Calculated properties

tetragonal Ba2CoNPt (P4/mmm) was studied in DFT (r2SCAN), where its unit-cell volume equals 115.0 Å³ and its number of atoms in the cell equals 5.
Within DFT (PBE), Mg4GeSiO8 (P3m1) is found to have a conventional cell volume of 156.0 Å³ and a number of formula units Z of 1.
tetragonal HfO8Zr3 (I-42m) was studied in MACE-MPA-0 (machine-learned potential), where its unit cell volume (48 atoms) equals 559.4 Å³.
Within r²SCAN+rVV10, Ba2HgI6 (P21/c) is found to have a unit-cell volume of 735.8 Å³ and a number of atoms in the cell of 18.
Within GFN1-xTB (tight binding), trigonal Se8TiZr3 (P-3m1) (remark: doubtful: it relaxed to a cell whose proportions differ from the given one's by over 8%) is found to have a cell volume V of 276.0 Å³ and a number of formula units Z of 1.
monoclinic Cr2RuS5 (C2/c) was studied in r²SCAN+rVV10, where its cell volume (32 atoms) equals 497.0 Å³.
cubic AgNi2Sn (Fm-3m) was studied in DFT (LDA), where its unit cell volume equals 217.7 Å³ and its number of formula units Z equals 4.
trigonal CdMg2O3 (P-3m1) was studied in DFT (r2SCAN), where its cell volume (6 atoms) equals 63.27 Å³.
Within DFT (LDA), Al5Bi3Se3 (Pmm2) is found to have a unit-cell volume (Z = 1) of 314.6 Å³.
Within DFT (r2SCAN), orthorhombic AsCr5Rh6 (Immm) is found to have a cell volume V (24 atoms) of 328.1 Å³ and a volume per atom of 13.67 Å³.
Within DFT (PBE), Mg2In2O5 (P63/mmc) is found to have a unit-cell volume of 239.8 Å³ and a number of formula units Z of 2.
monoclinic BrPrSe (P21/c) was studied in r²SCAN+rVV10, where its cell volume (12 atoms) equals 375.0 Å³ and its volume per atom equals 31.25 Å³.
rhombohedral InO3Sb (R3m) was studied in vdW-DF-C09, where its conventional cell volume (hexagonal axes, Z = 3) equals 238.1 Å³.
Within DFT (r2SCAN), TiSiO4 (Cmmm) is found to have a volume of the unit cell (12 atoms) of 109.1 Å³.
Within PET-OMat-S (machine-learned potential), WC-type niobium nitride is found to have a cell volume V of 22.22 Å³ and a number of atoms in the cell of 2.
tetragonal BiLa4Si2 (I-42d) was studied in DFT (r2SCAN), where its unit cell volume equals 865.5 Å³ and its number of formula units Z equals 4.
K4Se3S3 (P1) was studied in PET-MAD-S 1.6 (machine-learned potential), where its conventional cell volume equals 296.7 Å³ and its number of atoms in the cell equals 10.
Within DFT (r2SCAN), Nd2MnReSn2 (P-4m2) (remark: doubtful) is found to have a volume of the conventional unit cell of 147.6 Å³, a number of atoms in the cell of 6 and a volume per atom of 24.59 Å³.
Within PET-MAD-S 1.6 (machine-learned potential), GaAl3N2Sb2 (P-4m2) is found to have a volume of the conventional unit cell of 147.1 Å³, a number of formula units Z of 1 and a volume per atom of 18.39 Å³.
Within HISS, tetragonal InIr3V2 (P4/mmm) (remark: doubtful: the cells may be in different spin or electronic states, so their differences needn't come from the stated change) is found to have a unit cell volume (6 atoms) of 87.38 Å³.
Within DFT (r2SCAN), Rh3Ni2 (R-3m) is found to have a volume of the conventional unit cell (hexagonal axes, 15 atoms) of 191.1 Å³.
Within DFT (PBE), B2 ScAl (Pm-3m) is found to have a cell volume V (Z = 1) of 38.65 Å³.
hexagonal HSi3Y5 (P63/mcm) was studied in DFT (r2SCAN), where its volume of the conventional unit cell (18 atoms) equals 389.3 Å³ and its volume per atom equals 21.63 Å³.
Within r²SCAN+U+rVV10, Mn5VO12 (C2/m) is found to have a volume of the unit cell of 378.7 Å³ and a number of atoms in the cell of 36.
Within DFT (r2SCAN), tetragonal Co2Cu2Hf3Sb4 (P-4m2) is found to have a cell volume of 219.6 Å³, a number of formula units Z of 1 and a volume per atom of 19.96 Å³.
Within DFT (PBE), tetragonal BiLa4Sb (I4mm) is found to have a conventional cell volume of 403.9 Å³ and a number of formula units Z of 2.
Within MACE-MPA-0+D3(BJ) (machine-learned potential), triclinic seleninyl fluoride (P1) is found to have a cell volume of 70.94 Å³ and a number of formula units Z of 1.
EuGa2 (Immm) was studied in DFT (r2SCAN), where its volume of the conventional unit cell equals 268.4 Å³ and its number of atoms in the cell equals 12.
Within DFT (PBEsol), tetragonal LiNaO4SiSr (I-4) is found to have a unit cell volume (16 atoms) of 189.7 Å³.
Within r²SCAN+rVV10, tetragonal O2Sm2Te (I4/mmm) is found to have a unit cell volume of 202.5 Å³ and a number of atoms in the cell of 10.
orthorhombic iodine trichloride (P212121) was studied in HSE06+D3, where its cell volume (16 atoms) equals 483.4 Å³ and its volume per atom equals 30.21 Å³.
Within DFT (r2SCAN), Pb4Zr3TiO12 (R3c) is found to have a conventional cell volume (hexagonal axes, 120 atoms) of 1703 Å³.